Compound & Space group & Theory & Remark & ΔH$_{f}$ [eV/atom] \\
\hline
InScCu$_{4}$ & F$\bar{4}$3m & HSE06 & - & -0.31 \\
SnZnCu₂STe₃ & Cm & MS0 & doubtful: it includes the strain energy of another functional's geometry & -0.25 \\
LiCaCeCl$_{6}$ & P$\bar{3}$1c & r²SCAN+U & - & -2.53 \\
Ba3Ga2N4 & C2/c & r2SCAN & - & -0.65 \\
BaAsSe$_{3}$ & P2$_{1}$/c & r²SCAN+rVV10 & - & -1.09 \\
CdReLaH₆ & F4̄3m, cubic & r2SCAN & - & -0.34 \\
Po3P2 & R-3m & r²SCAN+D3(BJ) & - & 0.27 \\
Sc3C & P63/mcm & SevenNet-0 (machine-learned potential) & - & -0.33 \\
LaYFe$_{2}$CSi$_{2}$ & Cm & LDA & doubtful: it includes the strain energy of another functional's geometry & -0.70 \\
VMo2C2 & R-3m & SCAN+rVV10 & doubtful: it includes the strain energy of another functional's geometry & -0.26 \\
Ba2OPo & P4/nmm & HSE06 & - & -2.25 \\
CsAgGeF$_{6}$ & P312 & PBEsol+D3 & - & -2.46 \\
Mo$_{2}$IrB$_{2}$ & Immm & r2SCAN & - & -0.42 \\
VZn$_{15}$ & P$\bar{6}$m2 & r2SCAN & - & -0.01 \\
LaRh$_{6}$As$_{4}$ & P$\bar{6}$m2 & r2SCAN & - & -0.75 \\
Sc$_{2}$PdCu$_{2}$ & P4/mbm & r2SCAN & - & -0.41 \\
Cu2Ag2TiTe4 & C2 & HSE06 & - & -0.42 \\
Ni₂NdSb₂ & P4/nmm, tetragonal & r2SCAN & - & -0.68 \\
chalcopyrite silver aluminum selenide & - & r2SCAN & - & -0.74 \\
BaCuAsS$_{4}$ & I$\bar{4}$ & PET-OMat-S (machine-learned potential) & - & -0.70 \\
BaPb$_{2}$ & P6/mmm & PET-OMat-S (machine-learned potential) & - & -0.41 \\
RbY$_{2}$AsTe$_{2}$ & P6$_{3}$/mmc & r²SCAN+rVV10 & - & -1.68 \\
Cu$_{2}$Ta$_{2}$Se$_{5}$ & P$\bar{3}$m1 & r²SCAN+rVV10 & - & -0.63 \\
Sc$_{2}$MgFeRh$_{2}$ & P$\bar{3}$m1 & PBEsol & - & -0.49 \\